* Ce(H2PO2)3·H2O [P-1]: r2SCAN+rVV10 bulk elastic modulus 27 GPa
* WIr7 [Fm-3m]: HSEsol bulk elastic modulus 419 GPa
* FeNiY2O6 [P21/c]: r2SCAN+U bulk elastic modulus 184 GPa
* fluorite-type manganese(II) fluoride: r2SCAN+U bulk elastic modulus 116 GPa; vs experiment: MnF2 (rutile, P42/mnm): bulk modulus 87.99 GPa (298 K, adiabatic, Hill average from single-crystal elastic constants, resonance)
* ZrLiSi [P-6m2]: HISS bulk elastic modulus 111 GPa
* Al5Rh2Ba [Immm]: r2SCAN bulk elastic modulus 45 GPa
* MoZr2Ge6 [C222]: r2SCAN bulk elastic modulus 135 GPa
* Ga2Rh3La [P6/mmm]: r2SCAN bulk elastic modulus 153 GPa
* Zn2Au2Ba3P4 [P-3m1]: r2SCAN bulk elastic modulus 64 GPa
* Zn3RhZr4 [P4/mmm]: r2SCAN bulk elastic modulus 126 GPa
* CdAlInGeSbAs3 [P1]: PET-OMat-S (machine-learned potential) bulk elastic modulus 50 GPa
* Zn3Ti7 [C2/m]: r2SCAN bulk elastic modulus 104 GPa
* SnHfSe2Te2 [P3m1]: rVV10 bulk elastic modulus 30 GPa
* V2TiB [Cmcm]: r2SCAN bulk elastic modulus 194 GPa
* ZnCaSi [P-6m2]: PBEsol bulk elastic modulus 59 GPa
* ordered In0.25Ga0.75P0.5Sb0.5 [R3m]: LDA bulk elastic modulus 63 GPa
* GaCoFe3 [Cm]: r2SCAN bulk elastic modulus 165 GPa
* BiCoO5As [P-1]: r2SCAN+U bulk elastic modulus 69 GPa
* AuPd4Mg3 [Pmmm]: r2SCAN bulk elastic modulus 122 GPa
* zinc-blende Ge0.5Si0.5 [F-43m]: r2SCAN+rVV10 bulk elastic modulus 86 GPa
* Pt5Pd [Cmmm]: r2SCAN bulk elastic modulus 248 GPa
* PtNi3Ca2As4 [P-4m2]: r2SCAN bulk elastic modulus 113 GPa
* rock-salt indium phosphide: r2SCAN bulk elastic modulus 85 GPa; vs experiment: bulk modulus 130 GPa (NaCl, high-pressure phase, extrapolated to zero pressure, ADXD)
* FeCoNi4 [Pmmm]: r2SCAN bulk elastic modulus 216 GPa
* Ti4As3 [I-43d]: r2SCAN bulk elastic modulus 141 GPa
* Ga3PtMg3Ge2 [P-62m]: HSE06 bulk elastic modulus 81 GPa
* cubic PbTiO3 [Pm-3m]: r2SCAN bulk elastic modulus 193 GPa; vs experiment: PbTiO3 (P4mm): bulk modulus 81.56 GPa
* AuRh3Ba8 [R-3m]: r2SCAN+rVV10 bulk elastic modulus 13 GPa
* WV3Nb2 [R-3m]: r2SCAN bulk elastic modulus 215 GPa
* Au3Ba2P [Pmm2]: r2SCAN bulk elastic modulus 57 GPa
* PtAg3Mg4Sb4 [P-43m]: r2SCAN bulk elastic modulus 73 GPa
* LaCa3As3 [P213]: r2SCAN+rVV10 bulk elastic modulus 53 GPa